r²SCAN+U run on Ni2Mn3Nb(PO4)6 [P1] finished: cell volume = 436.3 Å³, number of formula units Z = 1